Computed values

Task: estimate the HSE06 hybrid DFT result for Tm₂NiAs₂ in P6₃/mmc.
Answer: intrinsic σ/τ along the a axis at 300 K 99 ×10¹⁸ per Ω m s, intrinsic σ/τ along the a axis at 600 K 110 ×10¹⁸ per Ω m s, intrinsic σ/τ along the a axis at 900 K 110 ×10¹⁸ per Ω m s, σ_cc/τ at zero doping and T = 300 K 50 ×10¹⁸ per Ω m s, σ_cc/τ at zero doping and T = 600 K 47 ×10¹⁸ per Ω m s and σ_cc/τ at zero doping and T = 900 K 45 ×10¹⁸ per Ω m s

Q: What does r2SCAN with spin–orbit coupling give for CdI2-type SiS₂?
A: The relaxation-time-normalized electrical conductivity of the undoped crystal at 900 K is 0.0011 ×10¹⁸ per Ω m s.

Task: estimate the HSE06 with spin–orbit coupling result for Ag₂HgGeTe₂Se₂ in C2.
Answer: relaxation-time-normalized electrical conductivity of the undoped crystal at 300 K 0.00011 ×10¹⁸ per Ω m s, relaxation-time-normalized electrical conductivity of the undoped crystal at 600 K 0.029 ×10¹⁸ per Ω m s and relaxation-time-normalized electrical conductivity of the undoped crystal at 900 K 0.25 ×10¹⁸ per Ω m s

Task: estimate the HSE06 with spin–orbit coupling result for Sr2ZnSbP in P21/m.
Answer: relaxation-time-normalized electrical conductivity of the undoped crystal at 600 K 0.00063 ×10¹⁸ per Ω m s and relaxation-time-normalized electrical conductivity of the undoped crystal at 900 K 0.025 ×10¹⁸ per Ω m s

Task: estimate the r2SCAN with spin–orbit coupling result for ZnPt₃O₆ in Cmmm (remark: The undoped crystal's own electrons and holes change the coefficient by 10 μV/K or more up to 10¹⁹ per cm³ at 600 K and up to 10²⁰ at 900 K, and the second set's often at heavier doping and lower temperature too. Those values hang on the gap, and on giving electrons and holes the same relaxation time. r2SCAN usually makes a gap too narrow. HSE06 gives these bands a gap of 1.12 eV).
Answer: relaxation-time-normalized electrical conductivity of the undoped crystal at 300 K 0.0011 ×10¹⁸ per Ω m s, relaxation-time-normalized electrical conductivity of the undoped crystal at 600 K 0.31 ×10¹⁸ per Ω m s and relaxation-time-normalized electrical conductivity of the undoped crystal at 900 K 2.3 ×10¹⁸ per Ω m s

Q: What does HSE06 with spin–orbit coupling give for CuMgInTe₃ in Cm?
A: The relaxation-time-normalized electrical conductivity of the undoped crystal at 600 K is 1.7e-05 ×10¹⁸ per Ω m s and the relaxation-time-normalized electrical conductivity of the undoped crystal at 900 K is 0.0020 ×10¹⁸ per Ω m s.

Task: estimate the r2SCAN with spin–orbit coupling result for YbGa₂ in P6₃/mmc (remark: The undoped crystal's own electrons and holes change the coefficient by 10 μV/K or more up to 10²¹ per cm³ at 300 K, up to 10²¹ at 600 K and up to 10²¹ at 900 K, and the second set's often at heavier doping and lower temperature too. Those values, of which some even have their sign reversed, hang on the overlap, and on giving electrons and holes the same relaxation time. r2SCAN can close a real gap).
Answer: intrinsic σ/τ along the a axis at 300 K 100 ×10¹⁸ per Ω m s, intrinsic σ/τ along the a axis at 600 K 170 ×10¹⁸ per Ω m s, intrinsic σ/τ along the a axis at 900 K 230 ×10¹⁸ per Ω m s, σ_cc/τ at zero doping and T = 300 K 30 ×10¹⁸ per Ω m s, σ_cc/τ at zero doping and T = 600 K 43 ×10¹⁸ per Ω m s and σ_cc/τ at zero doping and T = 900 K 57 ×10¹⁸ per Ω m s

Q: What does HSE06 with spin–orbit coupling give for CuPt-ordered Ga2AsP in R3m?
A: The intrinsic σ/τ along the a axis at 900 K is 0.00012 ×10¹⁸ per Ω m s and the σ_cc/τ at zero doping and T = 900 K is 6.9e-05 ×10¹⁸ per Ω m s.

Task: estimate the HSE06 with spin–orbit coupling result for YSc₅N₆ in C2/m.
Answer: relaxation-time-normalized electrical conductivity of the undoped crystal at 600 K 0.00089 ×10¹⁸ per Ω m s and relaxation-time-normalized electrical conductivity of the undoped crystal at 900 K 0.036 ×10¹⁸ per Ω m s

Task: estimate the HSE06 with spin–orbit coupling result for spinel MgSc₂Se₄ in Fd-3m.
Answer: relaxation-time-normalized electrical conductivity of the undoped crystal at 900 K 3.9e-05 ×10¹⁸ per Ω m s

Q: What does HSE06 with spin–orbit coupling give for Cd2TeS in I-42d?
A: The intrinsic σ/τ along the a axis at 900 K is 0.00035 ×10¹⁸ per Ω m s and the σ_cc/τ at zero doping and T = 900 K is 0.00037 ×10¹⁸ per Ω m s.

Task: estimate the HSE06 with spin–orbit coupling result for PtSe₄ in P2₁/c.
Answer: ratio of electrical conductivity to relaxation time along the highest-conductivity axis at 300 K without doping 12 ×10¹⁸ per Ω m s, ratio of electrical conductivity to relaxation time along the highest-conductivity axis at 600 K without doping 17 ×10¹⁸ per Ω m s, ratio of electrical conductivity to relaxation time along the highest-conductivity axis at 900 K without doping 23 ×10¹⁸ per Ω m s, undoped electrical conductivity over relaxation time along the second principal axis at 300 K 10 ×10¹⁸ per Ω m s, undoped electrical conductivity over relaxation time along the second principal axis at 600 K 14 ×10¹⁸ per Ω m s and undoped electrical conductivity over relaxation time along the second principal axis at 900 K 20 ×10¹⁸ per Ω m s

Q: What does r2SCAN with spin–orbit coupling give for CuNbO₃ in P2₁/c (remark: The undoped crystal's own electrons and holes change the coefficient by 10 μV/K or more up to 10¹⁸ per cm³ at 600 K and up to 10²⁰ at 900 K, and the second set's often at heavier doping and lower temperature too. Those values, of which some even have their sign reversed, hang on the gap, and on giving electrons and holes the same relaxation time. r2SCAN usually makes a gap too narrow. HSE06 gives these bands a gap of 1.80 eV)?
A: The ratio of electrical conductivity to relaxation time along the highest-conductivity axis at 600 K without doping is 0.0070 ×10¹⁸ per Ω m s, the ratio of electrical conductivity to relaxation time along the highest-conductivity axis at 900 K without doping is 0.18 ×10¹⁸ per Ω m s, the undoped electrical conductivity over relaxation time along the second principal axis at 600 K is 0.0069 ×10¹⁸ per Ω m s, the undoped electrical conductivity over relaxation time along the second principal axis at 900 K is 0.17 ×10¹⁸ per Ω m s, the smallest eigenvalue of the σ/τ tensor at zero doping and 600 K is 0.0027 ×10¹⁸ per Ω m s and the smallest eigenvalue of the σ/τ tensor at zero doping and 900 K is 0.086 ×10¹⁸ per Ω m s.

Q: What does r2SCAN with spin–orbit coupling give for Y₂CH₂ in P-3m1 (remark: The undoped crystal's own electrons and holes change the coefficient by 10 μV/K or more up to 10²⁰ per cm³ at 300 K, up to 10²⁰ at 600 K and up to 10²⁰ at 900 K, and the second set's often at heavier doping and lower temperature too. Those values, of which some even have their sign reversed, hang on the overlap, and on giving electrons and holes the same relaxation time. r2SCAN can close a real gap. HSE06 gives these bands no gap)?
A: The relaxation-time-normalized electrical conductivity of the undoped crystal at 300 K is 29 ×10¹⁸ per Ω m s, the relaxation-time-normalized electrical conductivity of the undoped crystal at 600 K is 30 ×10¹⁸ per Ω m s and the relaxation-time-normalized electrical conductivity of the undoped crystal at 900 K is 33 ×10¹⁸ per Ω m s.

Q: What does HSE06 with spin–orbit coupling give for MoSeS in P-3m1?
A: The relaxation-time-normalized electrical conductivity of the undoped crystal at 900 K is 0.0047 ×10¹⁸ per Ω m s.

Q: What does r2SCAN with spin–orbit coupling give for orthorhombic SrPbO3 in Pnma (remark: The undoped crystal's own electrons and holes change the coefficient by 10 μV/K or more up to 10¹⁹ per cm³ at 900 K, and the second set's often at heavier doping and lower temperature too. Those values hang on the gap, and on giving electrons and holes the same relaxation time. r2SCAN usually makes a gap too narrow)?
A: The relaxation-time-normalized electrical conductivity of the undoped crystal at 600 K is 0.00063 ×10¹⁸ per Ω m s and the relaxation-time-normalized electrical conductivity of the undoped crystal at 900 K is 0.029 ×10¹⁸ per Ω m s.

Q: What does r2SCAN with spin–orbit coupling give for Sc₂Se₃ in R-3 (remark: The undoped crystal's own electrons and holes change the coefficient by 10 μV/K or more up to 10¹⁸ per cm³ at 900 K, and the second set's often at heavier doping and lower temperature too. Those values hang on the gap, and on giving electrons and holes the same relaxation time. r2SCAN usually makes a gap too narrow. HSE06 gives these bands a gap of 1.68 eV)?
A: The intrinsic σ/τ along the a axis at 600 K is 0.00019 ×10¹⁸ per Ω m s, the intrinsic σ/τ along the a axis at 900 K is 0.013 ×10¹⁸ per Ω m s, the σ_cc/τ at zero doping and T = 600 K is 6.9e-05 ×10¹⁸ per Ω m s and the σ_cc/τ at zero doping and T = 900 K is 0.0052 ×10¹⁸ per Ω m s.

Q: What does r2SCAN with spin–orbit coupling give for Ag₂MgO₄ in I4₁/a (remark: The undoped crystal's own electrons and holes change the coefficient by 10 μV/K or more up to 10¹⁸ per cm³ at 900 K, and the second set's often at heavier doping and lower temperature too. Those values hang on the gap, and on giving electrons and holes the same relaxation time. r2SCAN usually makes a gap too narrow; The holes are so heavy that they may hop rather than move in bands, which the calculation assumes)?
A: The relaxation-time-normalized electrical conductivity of the undoped crystal at 900 K is 0.0038 ×10¹⁸ per Ω m s.

Q: What does r2SCAN with spin–orbit coupling give for SrAu₂SnS₄ in I222 (remark: The undoped crystal's own electrons and holes change the coefficient by 10 μV/K or more up to 10¹⁸ per cm³ at 900 K, and the second set's often at heavier doping and lower temperature too. Those values hang on the gap, and on giving electrons and holes the same relaxation time. r2SCAN usually makes a gap too narrow. HSE06 gives these bands a gap of 1.50 eV)?
A: The relaxation-time-normalized electrical conductivity of the undoped crystal at 600 K is 0.00015 ×10¹⁸ per Ω m s and the relaxation-time-normalized electrical conductivity of the undoped crystal at 900 K is 0.0072 ×10¹⁸ per Ω m s.

Q: What does r2SCAN with spin–orbit coupling give for ZnInGaTe₂Se₂ in C2?
A: The ratio of electrical conductivity to relaxation time along the highest-conductivity axis at 600 K without doping is 3.9e-05 ×10¹⁸ per Ω m s, the ratio of electrical conductivity to relaxation time along the highest-conductivity axis at 900 K without doping is 0.0040 ×10¹⁸ per Ω m s, the undoped electrical conductivity over relaxation time along the second principal axis at 600 K is 1.9e-05 ×10¹⁸ per Ω m s, the undoped electrical conductivity over relaxation time along the second principal axis at 900 K is 0.0020 ×10¹⁸ per Ω m s, the smallest eigenvalue of the σ/τ tensor at zero doping and 600 K is 1.7e-05 ×10¹⁸ per Ω m s and the smallest eigenvalue of the σ/τ tensor at zero doping and 900 K is 0.0019 ×10¹⁸ per Ω m s.

Q: What does HSE06 with spin–orbit coupling give for L11 AgSbTe₂?
A: The intrinsic σ/τ along the a axis at 300 K is 55 ×10¹⁸ per Ω m s, the intrinsic σ/τ along the a axis at 600 K is 70 ×10¹⁸ per Ω m s, the intrinsic σ/τ along the a axis at 900 K is 88 ×10¹⁸ per Ω m s, the σ_cc/τ at zero doping and T = 300 K is 55 ×10¹⁸ per Ω m s, the σ_cc/τ at zero doping and T = 600 K is 70 ×10¹⁸ per Ω m s and the σ_cc/τ at zero doping and T = 900 K is 89 ×10¹⁸ per Ω m s.

Task: estimate the r2SCAN with spin–orbit coupling result for WMo2S6 in P3m1 (remark: The undoped crystal's own electrons and holes change the coefficient by 10 μV/K or more up to 10¹⁸ per cm³ at 900 K, and the second set's often at heavier doping and lower temperature too. Those values hang on the gap, and on giving electrons and holes the same relaxation time. r2SCAN usually makes a gap too narrow. HSE06 gives these bands a gap of 1.45 eV).
Answer: intrinsic σ/τ along the a axis at 600 K 0.00035 ×10¹⁸ per Ω m s and intrinsic σ/τ along the a axis at 900 K 0.019 ×10¹⁸ per Ω m s

Task: estimate the r2SCAN with spin–orbit coupling result for hexagonal-diamond Ge in P6₃/mmc (remark: The undoped crystal's own electrons and holes change the coefficient by 10 μV/K or more up to 10¹⁹ per cm³ at 300 K, up to 10¹⁹ at 600 K and up to 10²⁰ at 900 K, and the second set's often at heavier doping and lower temperature too. Those values, of which some even have their sign reversed, hang on the gap, and on giving electrons and holes the same relaxation time. r2SCAN can close a real gap. HSE06 gives these bands a gap of 0.29 eV).
Answer: relaxation-time-normalized electrical conductivity of the undoped crystal at 300 K 0.56 ×10¹⁸ per Ω m s, relaxation-time-normalized electrical conductivity of the undoped crystal at 600 K 1.8 ×10¹⁸ per Ω m s and relaxation-time-normalized electrical conductivity of the undoped crystal at 900 K 4.2 ×10¹⁸ per Ω m s

Q: What does r2SCAN with spin–orbit coupling give for ScSnSe₃ in Cmc2₁ (remark: The undoped crystal's own electrons and holes change the coefficient by 10 μV/K or more up to 10²¹ per cm³ at 300 K, up to 10²¹ at 600 K and up to 10²¹ at 900 K, and the second set's often at heavier doping and lower temperature too. Those values, of which some even have their sign reversed, hang on the overlap, and on giving electrons and holes the same relaxation time. r2SCAN can close a real gap. HSE06 gives these bands no gap)?
A: The intrinsic σ/τ along the a axis at 300 K is 120 ×10¹⁸ per Ω m s, the intrinsic σ/τ along the a axis at 600 K is 120 ×10¹⁸ per Ω m s, the intrinsic σ/τ along the a axis at 900 K is 120 ×10¹⁸ per Ω m s, the σ_b/τ (undoped, 300 K) is 4.0 ×10¹⁸ per Ω m s, the σ_b/τ (undoped, 600 K) is 4.0 ×10¹⁸ per Ω m s and the σ_b/τ (undoped, 900 K) is 4.1 ×10¹⁸ per Ω m s.